First-principles data

NaHg (Pm-3m) by r2SCAN+rVV10, harmonic → r2SCAN frequency of the lowest optical mode at Γ (negative values denote imaginary frequencies) 142 cm^-1, r2SCAN frequency of the highest-lying Γ phonon before the LO-TO correction 142 cm^-1, lowest r2SCAN vibrational frequency among modes that double the unit cell (negative for an imaginary mode) -20 cm^-1, wavenumber of the largest imaginary mode at the r²SCAN level (written as negative, 0 if absent) -20 cm^-1, upper limit of the r2SCAN phonon spectrum 173 cm^-1